At the r2SCAN+rVV10 level, Cs2K2SI2 (space group I4/mmm) shows a distance to the next valence band of 0.00 eV.
According to r2SCAN shifted to the HSE06 gap, CdO (space group P6_3/m, no. 176) has a refractive index at 589 nm (across c) of 2.23 and a refractive index at 589 nm (along c) of 2.08. When CdO (Fm-3m) is measured, the refractive index is 2.55 (at 589 nm). When CdO (phase not stated) is measured, the refractive index is 2.49 (lithium light).
According to DFT (r2SCAN), CaLa3Ag4 (space group P4/mmm, no. 123) has an elastic constant (C11) of 79.3 GPa, an elastic constant (C12) of 34.4 GPa, an elastic constant (C13) of 40.7 GPa, an elastic constant (C33) of 73.5 GPa, an elastic constant (C44) of 21.8 GPa and an elastic constant (C66) of 13.7 GPa.
According to DFT (r2SCAN), carbon replacing gallium adjacent to silicon replacing gallium in α-GaN has a transition level above valence band (+2/+1) of 1.93 eV.
According to DFT (r2SCAN), Sc4ZnS2 (space group Cmcm, no. 63) has a bulk modulus of 88 GPa.
At the DFT (r2SCAN) level, Sc6HfZr2 (space group C2/m, no. 12) shows a magnetic moment of 0.33 μB/atom.
According to DFT (r2SCAN), Rb2MoO3(SeO3) (space group Pnma, no. 62) (at 300 K) has a median free path (heat carriers) of 3.1 nm and a median speed (heat carriers) of 1.8 km/s.
According to DFT (r2SCAN), CaAu2AlSi (space group I-4m2, no. 119) has a unscreened plasma energy of free electrons of 5.91 eV, a least unscreened plasma energy over polarisations of 5.31 eV, a lowest plasmon of 13.60 eV, a plasmonic quality −ε1/ε2 at 633 nm of 0.32, a sunlight absorbed by an opaque piece of 35 % and a daylight through a 10 nm film of 26 %.
At the DFT (r2SCAN) level, GdBi2O4Cl (space group P4/mmm, no. 123) (at 600 K) shows a lattice thermal conductivity within one 100 nm grain (a) of 3.6 W/(m K), a lattice thermal conductivity within one 100 nm grain (b) of 3.6 W/(m K) and a lattice thermal conductivity within one 100 nm grain (c) of 0.54 W/(m K).
At the EAM (force field) level, TiMo2Ni9 (space group Fmmm, no. 69) shows a lowest optical phonon at the zone centre (negative if imaginary) of -72.55 cm⁻¹.
According to r2SCAN+rVV10, Y5BiTe5 (space group C2/m) has a bulk modulus of 52 GPa.
According to rev-vdW-DF2, PtSnTe3S (space group P3m1, no. 156) has a density of states within about 0.2 eV of the Fermi level of 0.499 states/eV per atom.
At the DFT (r2SCAN) level, BaScGe (space group P4/nmm, no. 129) shows a quadrupole coupling size (Sc) of 21.4 MHz, a highest NQR line (Sc) of 4.59 MHz, a field gradient Vzz (Ge) of 4.72 ×10²¹ V/m², a field gradient's asymmetry (Ge) of 0.00, a quadrupole coupling size (Ge) of 22.4 MHz and a highest NQR line (Ge) of 3.73 MHz.
At the PET-OMat-S (machine-learned potential) level, Sc4HfTiIn6 (space group I4/mmm) (+2.25% biaxial strain in the (001) plane, other dimensions held) shows a lowest optical phonon at the zone centre (negative if imaginary) of 57.32 cm⁻¹.
According to DFT (r2SCAN), SrPdPt2O6 (space group Cmmm, no. 65) (at 300 K) has a frequency below which heat is carried in 100 nm grains (50%) of 114 cm-1 and a frequency below which heat is carried in 100 nm grains (90%) of 247 cm-1.
According to hybrid DFT (HSE06), 2H-LiNbSe2 (space group P6_3/mmc, no. 194) has a theoretical least direct gap of 1.70 eV.